Simulation summary

1. PbCdS2 [P3m1, No. 156]: PBEsol unit cell volume (Z = 1) 115.7 Å³